First-principles data

Within r2SCAN+rVV10, Rb2Eu2SbAs [P4mm] is found to have a magnitude of the Eu spin magnetic moment with spin-orbit coupling of 6.84 Bohr magnetons and a spin contribution to the total magnetic moment with SOC of 13.96 μB per formula unit. Within r²SCAN, La1 Ni4 P3 [P4/mmm, tetragonal] is found to have a zz component of the La electric-field-gradient tensor in its principal axis system of -1.59 ×10²¹ V/m², a η_Q(La) of 0.00, a magnitude of the La quadrupole coupling constant of 7.91 MHz, a frequency of the uppermost La NQR line of 1.70 MHz, a zz component of the Ni electric-field-gradient tensor in its principal axis system of -1.60 ×10²¹ V/m² and a η_Q(Ni) of 0.27. La1 N4 P1 Zn2 [I-42m, tetragonal] was studied in r²SCAN, where its Frohlich constant for electrons equals 0.851, its conduction-band polaron binding energy equals 58 meV, its m*_pol (electron) equals 0.39 m0, its Fröhlich coupling constant α for holes equals 1.35, its binding energy E_pol of a hole polaron equals 92 meV and its hole-polaron mass m_pol equals 1.1 m0. Within r²SCAN, Al12 Fe1 Mn1 [Amm2, orthorhombic] is found to have a relative change in magnetic moment per unit volumetric strain, (dM/M)/(dV/V) of 11.7 and a modulus of hydrostatic compression of 104 GPa. Within r²SCAN, YMg3Rh8 [R3m] is found to have a real part of the dielectric function at 633 nm of -17 and an imaginary permittivity ε″ at 633 nm of 24. Within r2SCAN+rVV10, the (11-20) surface of K6 Mn1 S4 [P6_3mc, hexagonal] (K termination above KS) is found to have an energy of the lowest unoccupied surface state below the CBM of 0.28 eV and a scalar surface stress ½ Tr f (positive if tensile) of 0.0 N/m. Within LDA, the (100) surface of Co1 Ir3 Ru1 [C2/m, monoclinic] (9.7 Å thick film) is found to have an electronic density of states near the Fermi level (within about 0.2 eV) of 1.221 states/eV per atom, a degree of spin polarisation around E_F of -3.47 % and a largest atomic spin magnetic moment of 1.421 Bohr magnetons. Within r²SCAN, substitutional Ba on the Rb site (Ba(Rb)) in Rb1 S1 Tl1 [R3m, rhombohedral] (1 of 12 replaced) is found to have a cell spin magnetic moment of 1 Bohr magnetons and a largest atomic spin magnetic moment of 0.072 Bohr magnetons. Within HSE06, N1 Nd3 Se3 [Pnma, orthorhombic] (remark: 4f levels left out) is found to have a theoretical E_g of 1.70 eV. P-type carriers in In1 Si1 Te3 [C2/m, monoclinic] was studied in r2SCAN+SOC (remark: The undoped crystal's own electrons and holes change the coefficient by 10 μV/K or more up to 10¹⁸ per cm³ at 600 K and up to 10¹⁹ at 900 K, and the second set's often at heavier doping and lower temperature too. Those values, of which some even have their sign reversed, hang on the gap, and on giving electrons and holes the same relaxation time. r2SCAN usually makes a gap too narrow. HSE06 gives these bands a gap of 0.91 eV), where its Seebeck coefficient S at T = 900 K and doping concentration 1e+18 cm⁻³ equals -9 μV/K, its Seebeck coefficient S at T = 900 K and doping concentration 1e+19 cm⁻³ equals 369 μV/K, its Seebeck coefficient S at T = 900 K and doping concentration 1e+20 cm⁻³ equals 292 μV/K and its Seebeck coefficient S at T = 900 K and doping concentration 1e+21 cm⁻³ equals 123 μV/K. potassium tetracyanothallate(III) [I4_1/a, tetragonal] was studied in r²SCAN, where its electronic dielectric permittivity ε_el (r2SCAN meta-GGA) equals 2.41. Within r²SCAN, Ba1 Ca2 Mg1 Pt1 [P4/mmm, tetragonal] is found to have a cell volume per atom of 34.0 A^3/atom. Within GW (G0W0 from r2SCAN), Cu2 Mg1 O4 [I4_1/a, tetragonal] is found to have a quasiparticle weight at the valence band maximum of 0.66 and a renormalisation factor Z at the conduction-band minimum of 0.67. Ni3Se [Cmcm] was studied in r²SCAN (remark: doubtful: it relaxed to a cell whose proportions differ from the given one's by over 8%), where its formation energy from the elements equals 0.06 eV/atom. Within r²SCAN, Pd4AgSn [C2/m] is found to have a zz component of the Ag electric-field-gradient tensor in its principal axis system of 4.94 ×10²¹ V/m², a η_Q(Ag) of 0.54, a zz component of the Sn electric-field-gradient tensor in its principal axis system of 5.24 ×10²¹ V/m² and a η_Q(Sn) of 0.09. Within HISS, IrGe4 [P3121] is found to have a theoretical E_g of 0.00 eV. Within r²SCAN, La1 O6 Ru1 Sr1 Zn1 [Pc, monoclinic] (at 600 kelvin) is found to have a median phonon MFP for thermal transport of 14 nm, a median phonon group velocity (heat-carrying modes) of 2.9 km s⁻¹ and a median relaxation time of heat-carrying phonons of 4.3 ps. Within r2SCAN+SOC, Cd1 Na1 O4 V1 [Cmcm, orthorhombic] is found to have a valence-band spin-splitting energy of 0.00 meV, a k-linear spin-splitting coefficient of the valence band of 0.00 eV Å, a CB spin splitting of 0.00 meV and a spin-splitting parameter α of the conduction band of 0.00 eV Å. Co1 Fe2 Ru1 Sb8 [P2/m, monoclinic] was studied in r²SCAN, where its zz component of the Fe electric-field-gradient tensor in its principal axis system equals -9.09 ×10²¹ V/m², its η_Q(Fe) equals 0.86, its zz component of the Co electric-field-gradient tensor in its principal axis system equals 7.69 ×10²¹ V/m², its η_Q(Co) equals 0.84, its magnitude of the Co quadrupole coupling constant equals 78.1 MHz and its frequency of the uppermost Co NQR line equals 15.5 MHz. Within r2SCAN's bands fitted to HSE06's (with spin-orbit coupling), Bi8 Cu1 Rh9 Sn2 Zr10 [P-4, tetragonal] (temperature: 900, bands: hse06, carriers: electrons, doping: 19) is found to have a HSE06+SOC band gap of the bands used of 0.91 eV. Within r2SCAN+rVV10, R-3m SrSn2As2(0001) on Fd-3m MgCu2(111) is found to have a work of separation of 1.27 J m⁻², a minimum distance across the interface d_min of 2.65 Å and a ΔΦ (SrSn2As2 relative to MgCu2) of -0.72 eV. Ba2 O18 Ru7 [P-1, triclinic] was studied in r²SCAN, where its r.m.s. amplitude of vibration of oxygen parallel to the a axis at 298 K equals 0.077 Å, its u_rms(O) along b at 298 K equals 0.075 Å and its root mean square atomic displacement (O, ∥ c, 298 K) equals 0.076 Å. Within r²SCAN, Pd1 Ru6 V5 [Immm, orthorhombic] is found to have a cell volume per atom of 13.6 A^3/atom. As1 F9 O1 S1 [Pnma, orthorhombic] was studied in r2SCAN+rVV10, where its electron effective mass m* equals 1.00 m0. Hf5Cd [P4/mmm] (-1% uniaxial strain along [100]) was studied in r²SCAN, where its electronic density of states near the Fermi level (within about 0.2 eV) equals 1.062 states/eV per atom, its strain-induced change in total energy equals 0.674 meV atom⁻¹ and its longitudinal stress in uniaxial tension (+) or compression (−) equals -1.115 GPa. As4 La5 P1 [R-3m, rhombohedral] was studied in TPSS, where its theoretical E_g equals 0.00 eV. Within GGA-PBEsol, the (010) surface of Ca1 Sb2 Zn2 [Amm2, orthorhombic] (12.9 Å thick film) is found to have an electronic density of states near the Fermi level (within about 0.2 eV) of 0.090 states/eV per atom. Within r²SCAN, a neutral Ga monovacancy (V(Ga)) in Ga1 Pd2 Y1 [Pnma, orthorhombic] (under gallium-rich conditions) is found to have a defect formation energy (no ionic relaxation) of 2.35 eV and a change in net magnetic moment of 0.0 Bohr magnetons. Ca2PtIrN2 [Pmmm] was studied in r²SCAN, where its elastic constant C11 equals 460 GPa, its elastic constant C12 equals 73.7 GPa, its elastic constant C13 equals 40.7 GPa, its elastic constant C22 equals 370 GPa, its elastic constant C23 equals 53.5 GPa and its elastic constant C33 equals 123 GPa. B1 La1 S3 [Pna2_1, orthorhombic] was studied in r²SCAN, where its G-modulus equals 24.1 GPa, its tensile modulus equals 63.3 GPa, its Poisson's coefficient ν equals 0.31, its theoretical density equals 3.84 g/cm3, its modulus of hydrostatic compression equals 54.2 GPa and its universal anisotropy equals 1.2. Mg3 Pt2 Si4 [C2/m, monoclinic] was studied in r²SCAN, where its compression modulus equals 100 GPa. P-type carriers in Cu1 Ga1 Se1 Te1 [R3m, rhombohedral] was studied in r2SCAN+SOC (remark: The undoped crystal's own electrons and holes change the coefficient by 10 μV/K or more up to 10²⁰ per cm³ at 300 K, up to 10²¹ at 600 K and up to 10²¹ at 900 K, and the second set's often at heavier doping and lower temperature too. Those values, of which some even have their sign reversed, hang on the overlap, and on giving electrons and holes the same relaxation time. r2SCAN can close a real gap. HSE06 gives these bands no gap), where its Seebeck coefficient S at T = 900 K and doping concentration 1e+18 cm⁻³ equals -61 μV/K, its Seebeck coefficient S at T = 900 K and doping concentration 1e+19 cm⁻³ equals -60 μV/K, its Seebeck coefficient S at T = 900 K and doping concentration 1e+20 cm⁻³ equals -56 μV/K and its Seebeck coefficient S at T = 900 K and doping concentration 1e+21 cm⁻³ equals 7 μV/K.